Computed values

Within r²SCAN, monoclinic BaH$_{3}$N in C2/m is found to have a cell volume V of 308.4 Å³ and a number of formula units Z of 4.

Within PBEsol, RbNaMg2P2 in P4mm is found to have a cell volume V (6 atoms) of 147.0 Å³ and a volume per atom of 24.50 Å³.

monoclinic ThAcB$_{2}$C$_{2}$ in C2/m was studied in r²SCAN, where its cell volume V equals 403.9 Å³ and its number of atoms in the cell equals 24.

monoclinic TiF$_{3}$ in C2/c was studied in r2SCAN+U, where its cell volume V (16 atoms) equals 221.1 Å³.

cubic IrTa$_{3}$ in Pm$\bar{3}$n was studied in HSE06, where its cell volume V (Z = 2) equals 135.3 Å³.

Within HSE06, trigonal La$_{2}$CaTe$_{3}$ in P$\bar{3}$m1 is found to have a cell volume V (Z = 1) of 200.1 Å³.

tetragonal AlTi$_{2}$ in I4/mmm was studied in r²SCAN, where its cell volume V equals 99.45 Å³ and its number of formula units Z equals 2.

tetragonal InZrLu$_{2}$ in P4/mmm was studied in optB88-vdW, where its cell volume V (Z = 1) equals 100.9 Å³.

Within r2SCAN-L, ZrTiAs2 in P-3m1 is found to have a cell volume V of 152.9 Å³, a number of atoms in the cell of 8 and a volume per atom of 19.11 Å³.

Within r2SCAN+U, Cu8MnTa10F60 in P-1 is found to have a cell volume V of 1908 Å³, a number of formula units Z of 1 and a volume per atom of 24.15 Å³.

hexagonal Al$_{6}$CuLi$_{3}$Ni$_{2}$Zr$_{6}$ in P$\bar{6}$ was studied in r²SCAN, where its cell volume V equals 301.5 Å³ and its number of formula units Z equals 1.

Within SCAN, cubic GaIn in Pm$\bar{3}$m is found to have a cell volume V of 44.54 Å³ and a number of formula units Z of 1.